Computed values

[PBEsol+DMFT] VNbB8 (space group C2/m): electronic specific heat coefficient C_el/T = 8.65 mJ/(mol K²)
[r²SCAN] Ti2Rh5Ir (space group Pbam): energy above the convex hull = 0.0 meV per atom, E_coh = 6.15 eV atom⁻¹, density of states at the Fermi energy = 0.74 per eV per atom, band-structure Sommerfeld coefficient γ_band = 14.00 mJ/(mol K²), volumetric mass density = 11.9 g/cc, formation energy with SOC = -0.691 eV atom⁻¹
[r2SCAN+rVV10] Sn20.8Ga7.9Al7.2O64.2 glass (remark: a learned potential made the glass): vibrational entropy S_vib at 300 K = 2.18 k_B per atom, E_ZPE = 73.5 meV per atom
[r²SCAN] Mg7Ba6F26 (space group Immm): phonon entropy S_ph(50 K) = 90 J/(mol K), phonon entropy S_ph(100 K) = 292 J/(mol K), phonon entropy S_ph(200 K) = 686 J/(mol K), phonon entropy S_ph(298 K) = 998 J/(mol K), phonon entropy S_ph(600 K) = 1622 J/(mol K), phonon entropy S_ph(1000 K) = 2106 J/(mol K)
[PET-OMAD-S (machine-learned potential)] GeSi5 (space group P2/m): softest optical mode frequency at q = 0 (negative if unstable) = 83.79 cm⁻¹, orientation-averaged linear thermal expansion coefficient α_L(300 K) = 2.085 ppm/°C, thermodynamic Grüneisen parameter γ_th at 300 K = 0.315, C_p(300 K) = 123.66 J/(mol K), entropy at 298.15 K = 135.18 J/(mol K)
[r²SCAN] CaSr3O4 (space group Pm-3m): phonon entropy S_ph(50 K) = 13.6 J/(mol K), phonon entropy S_ph(100 K) = 58.4 J/(mol K), phonon entropy S_ph(200 K) = 147.2 J/(mol K), phonon entropy S_ph(298 K) = 213.6 J/(mol K), phonon entropy S_ph(600 K) = 344.8 J/(mol K), phonon entropy S_ph(1000 K) = 444.8 J/(mol K)
[r²SCAN] ZnAu (space group P2_13): energy above the convex hull = 0.0 meV per atom, E_coh = 2.68 eV atom⁻¹, density of states at the Fermi energy = 0.27 per eV per atom, band-structure Sommerfeld coefficient γ_band = 1.26 mJ/(mol K²), volumetric mass density = 13.72 g/cc, formation energy with SOC = -0.243 eV atom⁻¹ [measured: ZnAu (Pm-3m): formation enthalpy -46.1 kJ/mol (298 K)]
[PBEsol+DMFT] RuIrCo (space group P3m1), at 8 GPa: electronic specific heat coefficient C_el/T = 17.709 mJ/(mol K²)